Computed values

YNiZnSi2 (space group I-4m2)
functional: r2SCAN
electrons per atom (filled shells, Y 4d): 2.4
band centre from the Fermi level (filled shells, Y 4d): -3.01 eV
electrons per atom (filled shells, Ni 3d): 8.9
band centre from the Fermi level (filled shells, Ni 3d): -2.15 eV
electrons per atom (filled shells, Zn 3d): 9.9
band centre from the Fermi level (filled shells, Zn 3d): -8.19 eV

F6GeZn2 (space group P-31m)
functional: r2SCAN
electrons per atom (filled shells, Zn 3d): 10
band centre from the valence band top (filled shells, Zn 3d): -4.35 eV
electrons per atom (filled shells, Ge 4s): 1.9
band centre from the valence band top (filled shells, Ge 4s): -4.41 eV
electrons per atom (filled shells, Ge 4p): 0.7
band centre from the valence band top (filled shells, Ge 4p): -4.87 eV